DFT (r2SCAN) run on TiSn2O4 (space group P42/mbc, #135) finished: C_V at 50 K = 32.2 J/(mol K), C_V at 100 K = 67.2 J/(mol K), C_V at 200 K = 116.2 J/(mol K), C_V at 298 K = 141.4 J/(mol K), C_V at 600 K = 164.5 J/(mol K), C_V at 1000 K = 170.8 J/(mol K)